DFT results

crystal & space group & case & functional & remark & mean lattice thermal conductivity in r2SCAN+U at 600 K [W/(m K)] & lattice thermal conductivity in its worst direction at 600 K by the Boltzmann equation in r2SCAN+U [W/(m K)] & ratio of the best direction's lattice thermal conductivity to the worst's at 600 K by the Boltzmann equation in r2SCAN+U \\
\hline
tetragonal Mg1 O4 V2 & No. 88 & temperature: 600 & Boltzmann equation in r2SCAN+U & without scattering by spins & 14.9 & 14.85 & 1.01 \\